## ZnO
Boltzmann equation in r2SCAN results
ratio of coherence conductivity κc to total lattice thermal conductivity κL at 300 K (BTE with the r2SCAN functional): 0.20 %
max/min LTC anisotropy at 300 K (DFT-r2SCAN + BTE): 1.14
κ_lat along the lowest-conductivity axis (T = 300 K, BTE, r²SCAN): 46.37 W/mK
r2SCAN BTE mode-averaged phonon linewidth normalized by frequency at 300 K: 0.77 %
average lattice thermal conductivity at 300 K from the Boltzmann transport equation with r2SCAN: 48.57 W/mK
average lattice thermal conductivity at 300 K for a grain size of 20 nm (r2SCAN): 10.9 W/mK
expt.: thermal conductivity = 0.54 W/(cm K) (wurtzite, approximate value)

## CaZrN2 in #166
Boltzmann equation in r2SCAN results
ratio of coherence conductivity κc to total lattice thermal conductivity κL at 300 K (BTE with the r2SCAN functional): 2.05 %
max/min LTC anisotropy at 300 K (DFT-r2SCAN + BTE): 1.70
κ_lat along the lowest-conductivity axis (T = 300 K, BTE, r²SCAN): 8.62 W/mK
r2SCAN BTE mode-averaged phonon linewidth normalized by frequency at 300 K: 2.24 %
average lattice thermal conductivity at 300 K from the Boltzmann transport equation with r2SCAN: 12.66 W/mK